Calculated properties

1. monoclinic Cu₂GeS₃(010) deposited on orthorhombic Ba₃P₄(100): r2SCAN+rVV10 shortest distance across 2.19 Å